Simulation summary

According to r²SCAN with spin–orbit coupling, holes in Hg2SO4 (P2/c) has a Seebeck coefficient at 600 K (doping 1e+18 per cm³) of 527 μV/K, a Seebeck coefficient at 600 K (doping 1e+19 per cm³) of 331 μV/K, a Seebeck coefficient at 600 K (doping 1e+20 per cm³) of 152 μV/K and a Seebeck coefficient at 600 K (doping 1e+21 per cm³) of 46 μV/K.
At the DFT (r2SCAN) level, a Va_I^{×} center in a sheet of CuI (36-atom supercell, I-rich conditions) shows a defect formation energy of 2.58 eV.
According to DFT (r2SCAN), AlIn3N4 (Cm) has a mean linear thermal expansion at 300 K of 4.0 ppm/K, a mean linear thermal expansion from 300 to 1000 K of 5.4 ppm/K, a fully quasi harmonic thermal expansion at 300 K of 4.0 ppm/K, a mean Gruneisen parameter at 300 K of 0.82, a thermal pressure at 300 K of 1.8 MPa/K and a zero point swelling of 0.65 % of volume.
According to DFT (r2SCAN), KO25P2Re7 (Cm) has a nearest neighbours (P–O) of 1.52 Å, a nearest neighbours (Re–O) of 1.80 Å and a nearest neighbours (K–O) of 2.60 Å.